formula, space group, functional, remark, result
BaZnCuSi, R3m, r2SCAN+SOC, -, "unit-cell volume (hexagonal axes, 12 atoms) 266.9 Å³; volume per atom 22.24 Å³"
Na5FeS4, P2_1/m, r2SCAN+rVV10, -, volume of the conventional unit cell (Z = 2) 433.2 Å³
LaBiFe2O6, R32, DFT-PBEsol, doubtful, conventional cell volume (hexagonal axes) 335.9 Å³; number of atoms in the cell 30
W3MoSe8, Pmm2, PBE+D3(BJ), -, unit cell volume 238.0 Å³; number of formula units Z 1; volume per atom 19.84 Å³
Ti6Nb2VZn3, Cmmm, DFT-PBEsol, -, conventional cell volume (Z = 2) 374.1 Å³
Na2Zn3GeAs4, C222, PET-OMat-S (machine-learned potential), -, unit-cell volume 447.0 Å³; number of formula units Z 2
Al2B3N4As, Cm, PET-OMAD-S (machine-learned potential), -, cell volume 180.1 Å³; number of formula units Z 2
TaV3P2, I4mm, PET-OMat-S (machine-learned potential), -, conventional cell volume (Z = 2) 161.8 Å³
PbSc2Te4, R-3m, DFT (LDA), -, "unit cell volume (hexagonal axes, Z = 3) 617.5 Å³"
RbCdLaF6, P312, DFT-PBEsol, -, unit cell volume (Z = 1) 189.8 Å³
CuAg3Hf2P4, Cm, DFT (r2SCAN), -, cell volume V (20 atoms) 358.0 Å³
hexagonal diamond elemental tin, P6_3/mmc, DFT (r2SCAN), -, volume of the conventional unit cell 141.0 Å³; number of atoms in the cell 4; volume per atom 35.25 Å³
RhB, Cmcm, DFT (r2SCAN), -, volume of the unit cell 78.24 Å³; number of atoms in the cell 8
Tl2TiF6, P-3m1, hybrid DFT (HSE06), -, unit cell volume 155.5 Å³; number of formula units Z 1
gallium monosulfide (GaS), R-3m, PET-OMat-S+D3(BJ) (machine-learned potential), -, "unit cell volume (hexagonal axes, 12 atoms) 257.8 Å³; volume per atom 21.48 Å³"
In2AlGaTe4, P3m1, MACE-MPA-0+D3(BJ) (machine-learned potential), -, cell volume (8 atoms) 260.8 Å³